Task: estimate the r2SCAN result for Ca2Nb2O7 (Cmc21) (remark: has imaginary modes).
Answer: softest phonon mode frequency (negative if unstable) -104 cm^-1, maximum phonon wavenumber 900 cm^-1 and highest LO phonon frequency at Γ 900 cm^-1

Task: estimate the r2SCAN+rVV10 and r2SCAN result for monoclinic KAsSe2 (Cc, No. 9).
Answer: max. longitudinal piezo coefficient e 0.17 C m⁻², longitudinal d_max 7.6 pC/N, max. piezo charge constant d (shear mode) 15.5 pC/N, absolute value of the hydrostatic piezoelectric modulus d_h 10.7 pC/N, effective g_33 along the optimum direction 120 mV m/N and highest electromechanical coupling constant K² (thickness mode) 1.1 %

Q: What does r2SCAN give for tetragonal KCoRuP2 (I-4m2, No. 119)?
A: The volume is 19.0 Å3/atom.

Q: What does r2SCAN give for tetragonal Y2CuAl (P4/mmm, No. 123)?
A: The D(E_F) is 0.65 per eV per atom.

Q: What does r2SCAN give for the (001) surface of monoclinic Ca2SiF8 (C2/m, No. 12) (Ca-terminated, with 3 F beneath, from the bulk band edges)?
A: The E_vac − E_VBM is 7.58 eV.

Q: What does r2SCAN+rVV10 give for Cs2KPtO2 (Pnnm)?
A: The VB effective density of states at 300 K is 8.5e+20 cm^-3, the separation of the two highest valence bands in the VBM spin channel is 0.00 eV and the separation of the valence-band edges of the two spin channels is 0.28 eV.

Task: estimate the r2SCAN result for a neutral copper vacancy defect (site 2 of 2) in trigonal Cu2GeSe3 (P31m, No. 157) (supercell of 36 atoms).
Answer: D(E) averaged from about 0.4 eV below to about 0.4 eV above E_F 0.407 states/eV per atom

Q: What does r2SCAN give for Ni4Fe4PdS8 (F-43m)?
A: The largest spin magnetic moment in an atom-centered sphere is 2.94 Bohr magnetons, the mean spin-splitting energy over the uppermost 1 eV of the occupied bands is 0.062 eV, the splitting between spin-up and spin-down bands averaged over the bottom 1 eV of empty states is 0.045 eV, the maximum current spin polarization is 39 % and the energy difference E_non-AM − E_AM between the most stable non-altermagnetic and altermagnetic orders is 1.7 meV per magnetic atom.

Task: estimate the r2SCAN result for CaLaIr4Si4 (P4/mmm).
Answer: 400–700 nm absorption cross section per volume of a sphere in water in the small-particle limit 18 μm²/μm³ and 700–1350 nm absorption cross section per volume of a sphere in water in the small-particle limit 5.8 μm²/μm³

Q: What does r2SCAN give for TaNb14Au (P4/mmm)?
A: The optical dielectric constant (real part, 633 nm) is -12 and the dielectric loss factor ε″ at 633 nm wavelength is 28.

Task: estimate the PET-OMAD-S (machine-learned potential) result for orthorhombic Ga4PAs2Bi (Amm2, No. 38).
Answer: bulk elastic modulus 58 GPa

Q: What does r2SCAN give for orthorhombic ordered YPd2Al0.5Ga1.5 (Amm2, No. 38)?
A: The D(E) averaged from about 0.2 eV below to about 0.2 eV above E_F is 0.623 states/eV per atom.